## RhSnTe [P21/c], electrons
r²SCAN + SOC results
remark: The undoped crystal's own electrons and holes change the coefficient by 10 μV/K or more up to 10¹⁸ per cm³ at 300 K, up to 10¹⁹ at 600 K and up to 10²⁰ at 900 K, and the second set's often at heavier doping and lower temperature too. Those values, of which some even have their sign reversed, hang on the gap, and on giving electrons and holes the same relaxation time. r2SCAN usually makes a gap too narrow. HSE06 gives these bands a gap of 0.49 eV
maximum power factor per unit relaxation time (PF/τ) at 300 K: 19 ×10¹⁰ W/(m K² s)
maximum power factor per unit relaxation time (PF/τ) at 600 K: 52 ×10¹⁰ W/(m K² s)
maximum power factor per unit relaxation time (PF/τ) at 900 K: 77 ×10¹⁰ W/(m K² s)

## Li11Nb12O36 [No. 1]
DFT (r2SCAN) results
bulk/shear modulus ratio: 1.69
speed of longitudinal sound waves: 6.56 km/s
shear wave velocity: 3.78 km/s
mean sound velocity v_m: 4.19 km/s
Debye temperature T_D: 565 K
minimum lattice thermal conductivity: 1.6 W m⁻¹ K⁻¹

## Bi2CmO4Cl [No. 123]
DFT (r2SCAN) results
hull distance: 0.0 meV per atom
cohesive energy of the solid: 4.74 eV/atom
mass density: 9.13 g/cm3
total moment μ_tot: 0.00 μB per formula unit
E_form (SOC): -1.998 eV/atom

## MgZrCo [No. 63], at 9 GPa
optB88-vdW results
density of electronic states g(E) within roughly 0.2 eV on either side of the Fermi level: 0.689 states/eV per atom